First-principles data

Q: What does r²SCAN+DMFT at 600 K with a fixed double counting give for Co2MnAl (Fm-3m)?
A: The minimum of the magnetic-ion character at the VBM and at the CBM (DMFT, 0 if gapless or if the gap is set by a wide band) is 0.00 %.

Q: What does hybrid DFT (HSE06) give for the sulfur 2p3/2 core state in orthorhombic AgInS2?
A: The binding energy with respect to the top of the valence band is 160.54 eV.

Q: What does r²SCAN+U give for TaVO4 (I4_1md, No. 109)?
A: The mean atomic volume is 11.1 Å^3/atom.

Q: What does DFT (r2SCAN) give for Sc2CuAg (P4/mmm)?
A: The reflectivity for light of wavelength 450 nm is 33 %, the reflectivity for light of wavelength 550 nm is 33 %, the reflectivity for light of wavelength 633 nm is 45 % and the reflectivity for light of wavelength 650 nm is 47 %.